rigid-ion Morse (force field) gives Ti3SnO8 (#156) a cell volume (Z = 1) of 295.4 Å³. MACE-MPA-0 (machine-learned potential) predicts that Pt3HfMg2 (#123) has a unit cell volume (Z = 1) of 101.8 Å³. r2SCAN+D3(BJ) gives C4H4FN3O (#14) a conventional cell volume of 477.7 Å³, a number of formula units Z of 4 and a volume per atom of 9.186 Å³. r2SCAN meta-GGA gives GaPt2B2 (#59) a unit cell volume (10 atoms) of 124.4 Å³ and a volume per atom of 12.44 Å³. r2SCAN meta-GGA predicts that In8GaSn6 (R-3) has a cell volume (hexagonal axes, 45 atoms) of 1240 Å³. PBE+U gives Gd2LiSi3 (#191) a cell volume V (Z = 2) of 236.8 Å³. r2SCAN+rVV10 predicts that Hf2TaS2Se4 (#156) has a unit cell volume of 208.8 Å³ and a number of atoms in the cell of 9. GGA-PBE predicts that HfZnO3 (#161) has a unit-cell volume (hexagonal axes, Z = 6) of 355.7 Å³. r2SCAN meta-GGA gives Bi2Ir2NbSc (#31) a cell volume V (12 atoms) of 258.8 Å³. r2SCAN meta-GGA gives SnCr3Li2O8 (#166) a unit cell volume (hexagonal axes, 42 atoms) of 445.6 Å³ and a volume per atom of 10.61 Å³. r2SCAN+rVV10 gives SnZnLi2Te4 (#7) a cell volume V of 496.5 Å³, a number of formula units Z of 2 and a volume per atom of 31.03 Å³. GGA-PBEsol predicts that CdZnSSe (R3m) has a unit cell volume (hexagonal axes) of 282.8 Å³ and a number of formula units Z of 3. GGA-PBEsol gives Mg2ScAl3O8 (Cm) a unit-cell volume (Z = 2) of 255.7 Å³. HSE06 hybrid DFT gives SnLa2Se3 (#115) a unit cell volume of 162.1 Å³, a number of atoms in the cell of 6 and a volume per atom of 27.02 Å³. GGA-PBEsol gives Sn5SSe3Te (#160) a unit cell volume (hexagonal axes) of 798.6 Å³ and a number of formula units Z of 3. MACE-MPA-0 (machine-learned potential) predicts that CoMgGe2N4 (#8) has a conventional cell volume (Z = 2) of 206.9 Å³. r2SCAN meta-GGA predicts that MgGeO3 (#167) has a volume of the conventional unit cell (hexagonal axes, Z = 6) of 326.7 Å³. HSE06 hybrid DFT gives Ga3PdAgRhY3 (#174) a cell volume (Z = 1) of 179.2 Å³. HSE06 hybrid DFT predicts that Al2Ga2N3P (#156) has a unit-cell volume of 102.0 Å³ and a number of formula units Z of 1. GGA-PBEsol gives PtNbTa (#129) a cell volume (6 atoms) of 100.8 Å³. optB88-vdW predicts that Ga6RhLa (#123) has a unit cell volume (Z = 1) of 156.5 Å³. TPSS predicts that HfN (P63mc) has a unit cell volume of 58.97 Å³ and a number of formula units Z of 2. BEEF-vdW predicts that Li2H6PtO6 (P-3) has a conventional cell volume (Z = 1) of 122.1 Å³ and a volume per atom of 8.143 Å³. PET-OMAD-S (machine-learned potential) predicts that Mg4S2SeTe (#8) has a unit cell volume (16 atoms) of 322.9 Å³ and a volume per atom of 20.18 Å³.